We ran PET-OMat-S+D3(BJ) (machine-learned potential) on zinc blende strontium monoxide and found that its unit cell volume (8 atoms) is 174.1 Å³.

We ran SevenNet-0 (machine-learned potential) on Ta (elemental tantalum) (space group Fm$\bar{3}$m) and found that its unit cell volume (4 atoms) is 75.15 Å³.